Computed values

[r2SCAN] amorphous Al₂O₃/crystalline NbVC₂ interface, interfacial oxygen 2 nm⁻² (remark: a learned potential made the glass; this method failed its lab check): effective work function = 5.185 eV
[r²SCAN+rVV10] AcS₄U in C2/c, monoclinic: electron mass (along b) = 2.1 m_e, electron mass (along c) = 3.2 m_e
[r2SCAN] CrB-type scandium monosilicide, under uniaxial strain of -2% in the [010] direction: volume = 18 Å³/atom
[r²SCAN with spin–orbit coupling] wurtz-stannite Ag₂CdGeS₄ (remark: The undoped crystal's own electrons and holes change the coefficient by 10 μV/K or more up to 10¹⁸ per cm³ at 900 K, and the second set's often at heavier doping and lower temperature too. Those values hang on the gap, and on giving electrons and holes the same relaxation time. r2SCAN usually makes a gap too narrow. HSE06 gives these bands a gap of 1.75 eV): undoped Seebeck coefficient (600 K) = -658 μV/K, undoped Seebeck coefficient (900 K) = -456 μV/K